CaRhSi2 (Cmcm, orthorhombic) was studied in r2SCAN meta-GGA (remark: elastically unstable), where its elastic constant C11 equals 149 GPa, its elastic constant C12 equals 77.3 GPa, its elastic constant C13 equals 64.7 GPa, its elastic constant C22 equals 194 GPa, its elastic constant C23 equals 101 GPa and its elastic constant C33 equals 157 GPa. Within r²SCAN+rVV10, Cs2CuNbSe4 (Fddd) (at 300 K) is found to have a Λ_median of heat-carrying phonons of 10 nm, a median heat-carrier speed of 1.5 km/s and a median τ of heat-carrying phonons of 6.7 ps. Within r²SCAN+U, NiMn2Fe3(PO4)6 (P1, triclinic) is found to have an elastic constant C44 of 52.0 GPa, an elastic constant C55 of 44.2 GPa, an elastic constant C66 of 55.0 GPa, an elastic constant C14 of -11.1 GPa, an elastic constant C15 of -3.2 GPa and an elastic constant C16 of 11.4 GPa. Within GGA-PBEsol, CaCuAl4Ge2 (R-3m, rhombohedral) (remark: without LO-TO splitting) is found to have an ω_max(Γ) of 310 1/cm. Within r²SCAN+rVV10 with HSE06 band edges, a K2S3(110)/Rb2S3(110) heterostructure is found to have a ΔE_v (K2S3 relative to Rb2S3) of -0.108 eV and a ΔE_c (K2S3 relative to Rb2S3) of -0.136 eV. Ba5Al3F19 (I4/m, tetragonal) was studied in r²SCAN shifted to the HSE06 gap, where its long-wavelength index of refraction equals 1.49, its high-frequency dielectric constant equals 2.21, its index of refraction n for 589 nm light equals 1.49, its long-wavelength birefringence equals 0.002, its refractive-index anisotropy at 589 nm equals 0.002 and its Abbe number equals 110. Within r2SCAN meta-GGA, SrPd2Sn4 (Pnma, orthorhombic) is found to have a mean net atomic charge of Sr from Bader analysis of 1.34 e, a mean net atomic charge of Pd from Bader analysis of -0.85 e and a mean net atomic charge of Sn from Bader analysis of 0.09 e. Li4FeN2 (P-1) (at 300 K) was studied in r2SCAN meta-GGA, where its Λ_median of heat-carrying phonons equals 17 nm, its median heat-carrier speed equals 3.4 km/s and its median τ of heat-carrying phonons equals 4.7 ps. A neutral Ga-site vacancy (site 3 of 6) in Ga6P3As2Sb (Pm, monoclinic) (vs. pure elements, 24 atoms/cell) was studied in HSE06 hybrid DFT (remark: doubtful: it includes the strain energy of another functional's geometry), where its E_f equals 3.53 eV. Within r²SCAN+rVV10 with HSE06 band edges, a Sb antisite on the In site in InSbS3 (Pnma, orthorhombic) (remark: further charges may be stable) is found to have a full width at half maximum of the emission band at 300 K for electron capture at charge +1 of 0.35 eV. Within HSE06 hybrid DFT, Te incorporated on the Br sublattice (next to 3 Pb) in a sheet of CaPb2Br6 (1 out of 18) (remark: doubtful) is found to have an ionisation energy of 7.02 eV. Within GGA-PBEsol, SrHfS3 (R-3, rhombohedral) is found to have a median optical transition energy of 5.154 eV and a m_h* (harmonic average over directions) of 0.582 m_e. Within r2SCAN meta-GGA, SrAuP (P-6m2, hexagonal) is found to have a rigidity modulus of 40.4 GPa, an elastic modulus (E) of 102 GPa, a Poisson's ratio (μ) of 0.26, a D_calc of 7.55 g/cm^3, a bulk modulus of elasticity of 67.9 GPa and a universal anisotropy index (5G_V/G_R + K_V/K_R − 6) of 0.31. ZrRhPdIn (F-43m, cubic) was studied in r2SCAN meta-GGA, where its CIELAB lightness equals 72, its CIELAB red-green coordinate a* equals -1, its b* value equals -5 and its CIELAB chroma equals 5. a Li3PO4(101)/BaHfN2(001) heterostructure was studied in r²SCAN+rVV10 with HSE06 band edges, where its ΔE_v (Li3PO4 relative to BaHfN2) equals -4.85 eV and its ΔE_c (Li3PO4 relative to BaHfN2) equals 0.970 eV. YTi2Al4 (I4/mmm, tetragonal) was studied in r²SCAN+SOC, where its heat of formation equals -0.48 eV/atom. Within r2SCAN meta-GGA, MgZn2S3 (P3m1, trigonal) is found to have an atomic volume of 20.5 A^3/atom. Interstitial Ga in Ga3AlP4 (P-43m) was studied in r²SCAN with HSE06 band edges (remark: further charges may be stable), where its trap level E_t − E_v (+1/0) equals 2.25 eV and its trap depth E_c − E_t (+1/0) equals 0.04 eV. Within r2SCAN meta-GGA, NdAsO4 (I41/a, tetragonal) is found to have an O 2p orbital occupancy per atom of 4.9 and a DOS-weighted average of E − E_VBM over occupied O 2p states of -2.09 eV. Within r²SCAN+rVV10, TlAgZn2Cl6 (C2/c) is found to have a mean net atomic charge of Tl from Bader analysis of 0.77 e, a mean net atomic charge of Ag from Bader analysis of 0.63 e, a mean net atomic charge of Zn from Bader analysis of 1.18 e and a mean net atomic charge of Cl from Bader analysis of -0.63 e. BaCdBe2Cl8 (R-3, rhombohedral) was studied in r2SCAN meta-GGA, where its E_above_hull equals 22 meV/atom, its cohesive energy (E_coh) equals 3.65 eV/atom and its D_calc equals 3.33 g/cm^3. A substitutionally disordered alloy of VxTa1−xB2 (x = 0.75) (P6/mmm, hexagonal) was studied in r2SCAN meta-GGA, where its atomic volume equals 8.2 A^3/atom. kesterite Ag2ZnSnTe4 was studied in HSE06 hybrid DFT, where its heat of formation equals -0.34 eV/atom. ScTi2Cu4 (I4/mmm, tetragonal) was studied in r2SCAN meta-GGA, where its bare Drude plasma energy equals 3.84 eV, its minimum Drude plasma frequency over polarization directions equals 2.71 eV, its energy of the lowest plasmon mode equals 14.10 eV, its −Re(ε)/Im(ε) at a wavelength of 633 nm equals 0.03, its absorptance averaged over the solar spectrum in the opaque limit equals 45 % and its luminous transmittance of a 10 nm thick film equals 24 %. YBi2O4At (P4/mmm) was studied in HSE06 hybrid DFT, where its calculated band gap equals 1.23 eV. Within ensemble Monte Carlo (on r²SCAN's valleys corrected by HSE06, with an input set by hand), BeGeAs2 (I-42d, tetragonal) (bands: hse06, direction: fastest, kelvin: 300, field: 100, length: 50, height: 0.6) (remark: with an input chosen by hand) is found to have a Monte Carlo electron mobility along the field of 650 cm2/V·s. A Sc antisite on the Cu site in Cu2ScInO4 (P-3m1, trigonal) (at the chemical potential limit most favorable to the defect) was studied in r²SCAN with HSE06 band edges (remark: further charges may be stable), where its E_f(q = +2, E_F = E_VBM) equals 1.68 eV. Within r2SCAN meta-GGA, ScPtZn2 (Pmmn, orthorhombic) is found to have a bare Drude plasma energy of 4.40 eV, a minimum Drude plasma frequency over polarization directions of 3.84 eV, an energy of the lowest plasmon mode of 14.31 eV, an absorptance averaged over the solar spectrum in the opaque limit of 46 %, a luminous transmittance of a 10 nm thick film of 21 % and a width of the energy range where the principal components of Re ε differ in sign of 0.01 eV. Within AMSET (on r²SCAN's bands), BeZn2P2 (P42/nmc) (light: sun, lifetime: 1, gap: HSE06, bands: semilocal) is found to have an electron mobility μ_n in the solar cell of 42.3 cm2/V·s and a hole mobility (μ_h) of the cell's absorber of 56.0 cm2/V·s. Within r2SCAN meta-GGA, Cr incorporated on the Mn sublattice in V3Mn2Fe (P4/mmm, tetragonal) (1 out of 8) (remark: doubtful) is found to have a spin polarization near E_F of 12.48 %, a net spin magnetisation per cell of 4.569 μ_B and a highest spin moment of any atom of 2.851 μ_B. Nb3Se4 (C2/m, monoclinic) was studied in r2SCAN meta-GGA, where its volume scaling exponent of the magnetic moment equals 1.59 and its bulk modulus of elasticity equals 90.5 GPa. Y4BSeS2 (Imma, orthorhombic) (Imma-ordered, unlike-pair fraction 46%) was studied in HISS, where its calculated band gap equals 0.00 eV.